DFT results

We ran revPBE+D3(BJ) on rock-salt CaTe (Fm-3m) and found that its unit-cell volume is 243.8 Å³, its number of atoms in the cell is 8 and its volume per atom is 30.48 Å³.
We ran DFT-PBE on Al2In2As2SbP (No. 6) and found that its conventional cell volume (8 atoms) is 217.5 Å³ and its volume per atom is 27.18 Å³.